First-principles data

With HSE06+BSE, we obtain for monoclinic Mg3Zn2O5 (C2/m) (+1.5% biaxial strain in the (010) plane) a lowest direct exciton binding energy of 0.456 eV and a BSE refractive index at 589 nm of 1.911.
Calculations on monoclinic Eu3Ga4Ge6 (C2/m) with DFT-r2SCAN yield an elastic stiffness C46 of -2.6 GPa.